Formula, Symmetry, System, Functional, Remark, Result
InGeS3, C2/m, at 600 K, r2SCAN+rVV10, -, median mean free path of heat-carrying phonons 5.1 nm; v_median of heat-carrying phonons 2.1 km/s; median lifetime of the phonons responsible for heat conduction 2.1 ps
monoclinic HfO2, P21/c, Ta at an interstitial site (Ta_{i}), HSE06, -, "zero-phonon line energy E_ZPL for capture of a hole by the defect with charge +3 3.02 eV; lattice reorganization energy λ (h⁺ capture, initial q = +3) 1.03 eV; luminescence band maximum for radiative capture of a hole by the defect with charge +3 1.98 eV; emission FWHM at 300 K for hole capture in charge state +3 0.65 eV"
lithium promethium holmium telluride (Li3PmHo2Te6), C2/m, -, r2SCAN+rVV10, -, ΔE_f -1.5 eV atom⁻¹
RbMnRhCl6, P312, -, r2SCAN+U+rVV10, -, θ_CW 0.24 K
Mg4SeTe3, P-4m2, "(001) facet, terminated by a half layer of Mg over Te, Mg, Te, Mg and Te, from the bulk band edges", r2SCAN+rVV10, -, surface electron affinity 4.5 eV
intermetallic NiPd2Pt2, R-3m, -, r2SCAN, -, L* 86; CIELAB a* 2; CIELAB yellow-blue coordinate b* 2; chroma in the CIE L*a*b* colour space 3
C17H17ClN2O3, P-1, "O vacancy (V_{O}), 2i site at (0.36, 0.1, 0.65)", r2SCAN+rVV10 with HSE06 band edges, "Its formation energy is below zero at every Fermi level, so either the crystal takes up this defect in bulk, or a competing phase that would limit it isn't listed", "zero-phonon line energy E_ZPL for capture of a hole by the defect with charge -1 2.90 eV; lattice reorganization energy λ (h⁺ capture, initial q = -1) 0.55 eV; mean phonon energy of the q → q + 1 hole-capture transition with q = -1 127 meV; classical activation barrier to radiationless hole capture at a centre of charge -1 2.51 eV; luminescence band maximum for radiative capture of a hole by the defect with charge -1 2.35 eV; emission FWHM at 300 K for hole capture in charge state -1 0.63 eV"
zinc hafnium nitride (ZnHfN2), P3m1, -, the Bethe-Salpeter equation for an X-ray absorption spectrum (on r2SCAN's bands), at one of N's 2 sites, σ_abs at the first N K-edge XAS peak (BSE) 1.54 Mb